DFT results

tetragonal ScNi₂Al₂ (P4/nmm) by r2SCAN+rVV10 → volume of the conventional unit cell (10 atoms) 148.8 Å³
rhombohedral Sc₄Te₃ (R-3m) by DFT (PBEsol) → unit cell volume (hexagonal axes, 21 atoms) 525.3 Å³
tetragonal WAl (I4₁/amd) by DFT (PBEsol) → unit cell volume (8 atoms) 119.4 Å³
Au2HgGeTe2S2 (C2) by r2SCAN meta-GGA (remark: doubtful: this method may have relaxed the cell to another structure than the given one) → volume of the unit cell (Z = 2) 456.2 Å³
trigonal MgPtTe₂Br₂ (P-3m1) by r2SCAN+rVV10 → volume of the unit cell (Z = 2) 326.0 Å³
hexagonal BaZnOS (P6₃mc) by DFT (PBEsol) → unit cell volume (Z = 2) 166.7 Å³
Pb4GeTe5 (Immm) by PET-OMat-S (machine-learned potential) → volume of the unit cell 676.9 Å³, number of atoms in the cell 20, volume per atom 33.85 Å³
monoclinic Cu₂CdGeS₃Se (Cm) by r2SCAN meta-GGA → unit cell volume (16 atoms) 328.8 Å³
cubic diamond (C) by HISS → unit cell volume 43.92 Å³, number of atoms in the cell 8
Cs3Cr2Br3Cl6 (R3m) by DFT (PBE) → unit cell volume (hexagonal axes) 1378 Å³, number of formula units Z 3, volume per atom 32.82 Å³
orthorhombic ZrFeSi (Pnma) by r2SCAN meta-GGA → unit cell volume (Z = 4) 184.9 Å³
orthorhombic Sn₂OIF (Cmme) by r2SCAN+rVV10 → unit cell volume (Z = 4) 435.8 Å³
TaNb2IrNi2 (I4/mmm) by r2SCAN meta-GGA → unit cell volume (Z = 4) 353.5 Å³
Li13Ge5 (P-3m1) by r2SCAN meta-GGA → unit-cell volume (Z = 1) 267.5 Å³
tetragonal YFe₂C₂ (I4/mmm) by AM05+U → unit cell volume (Z = 2) 109.3 Å³
tetragonal PbMnTc₂O₆ (P4₂mc) by r2SCAN+U → cell volume V (40 atoms) 470.4 Å³
monoclinic GaGe₃C₃N (Pm) by HSE06 hybrid DFT → conventional cell volume (Z = 1) 94.00 Å³
tetragonal Ti₄TaAl₃ (I4/mcm) by r2SCAN meta-GGA → cell volume V 542.7 Å³, number of formula units Z 4
HgAl2Te4 (I-4) by DFT (PBEsol) → cell volume (14 atoms) 441.9 Å³
orthorhombic Be₆B₂S (Immm) by r2SCAN meta-GGA → volume of the conventional unit cell 163.3 Å³, number of formula units Z 2
tetragonal BaTiO₃ by SevenNet-0 (machine-learned potential) → conventional cell volume (5 atoms) 67.90 Å³, volume per atom 13.58 Å³
orthorhombic Ga₂SbAs (Cmmm) by DFT (PBEsol) → conventional cell volume 431.9 Å³, number of formula units Z 4
BaCu2TiS3Se (P1) by r2SCAN+D3(BJ)-ATM → unit cell volume (8 atoms) 184.5 Å³, volume per atom 23.06 Å³
tetragonal Ba₂CuCl₆ (I4/mmm) by SevenNet-0 (machine-learned potential) → conventional cell volume 462.9 Å³, number of atoms in the cell 18
calcite-type InBO3 (R-3c) by SevenNet-l3i5 (machine-learned potential) → unit-cell volume (hexagonal axes, Z = 6) 326.7 Å³
cubic ZrNb₃N₄ (Pm-3m) by r2SCAN meta-GGA → cell volume (Z = 1) 88.40 Å³
tetragonal BaFe₂PAs (I4mm) by DFT (PBEsol) → unit cell volume 180.1 Å³, number of formula units Z 2
TlSe-type TlInS₂ (I4/mcm) by WC → volume of the unit cell (Z = 4) 392.7 Å³
orthorhombic SiSe₂ (Ibam) by rev-vdW-DF2 → cell volume V 332.0 Å³, number of atoms in the cell 12
Zr2InGe (P4/mmm) by r2SCAN meta-GGA → unit cell volume 81.37 Å³, number of atoms in the cell 4, volume per atom 20.34 Å³
Rb2BiSbO4 (C2) by DFT (PBEsol) → unit cell volume 332.6 Å³, number of formula units Z 2
monoclinic Hf₃Pd₄As₄ (Pm) by r2SCAN meta-GGA → unit cell volume 197.4 Å³, number of atoms in the cell 11, volume per atom 17.95 Å³